Calculated properties

Q: What does HSE06 give for RbKGeBr4 [I4mm]?
A: The theoretical min. direct gap is 1.54 eV and the theoretical band gap including spin-orbit coupling is 1.47 eV.

Q: What does r2SCAN+rVV10 give for lanthanum gallium antimonide (La₆GaSb₂) [P6̄2m]?
A: The 5d orbital population per La atom (occupied states) is 2.2, the occupied La 5d band centre relative to EF is -1.62 eV, the 4f orbital population per La atom (occupied states) is 0.1, the occupied La 4f band centre relative to EF is -1.28 eV, the 4s orbital population per Ga atom (occupied states) is 1.2 and the occupied Ga 4s band centre relative to EF is -5.80 eV.

Q: What does PBEsol give for indium gallium arsenide (In₅GaAs₆) [P4̄m2] (remark: without LO-TO splitting)?
A: The ω_max(Γ) is 241 cm⁻¹.

Q: What does r2SCAN+rVV10 give for Cd₃Te₂S [P3m1]?
A: The ΔEf is -0.56 eV per atom.

Q: What does r2SCAN with spin–orbit coupling give for Ba3CrTi2O9 [C2/m]?
A: The magnetic anisotropy constant K is 0.0077 MJ/m³ and the magnetic anisotropy energy (MAE) is 0.0091 meV per magnetic atom.

Q: What does r²SCAN give for the (102) surface of SrB2O4 [Pbcn] (ending in half a plane of O over half a plane of B2O2, half a plane of SrO2, half a plane of B2O2, half a plane of O and Sr)?
A: The filled surface-state level above Ev is 1.33 eV, the offset of the empty surface band minimum below the bulk CBM is 0.51 eV and the tensile surface stress τ averaged over in-plane directions is 0.1 N/m.

Task: estimate the r2SCAN+rVV10 result for rhenium aluminum silicide (ReAlSi) [I4mm] (temperature: 300).
Answer: κL along c at room temperature (r2SCAN-BTE) 23.95 W/m-K

Q: What does r²SCAN give for orthorhombic perovskite SrRhO₃?
A: The Rh local moment is 0.50 Bohr magnetons.